Computed values

[GGA-PBE] NaAgBr2 (space group P4/mmm): unit-cell volume (Z = 1) = 103.7 Å³
[GGA-PBEsol] Cs₂AgCl₇ (space group I4/mmm, No. 139): unit-cell volume = 594.3 Å³, number of formula units Z = 2, volume per atom = 29.71 Å³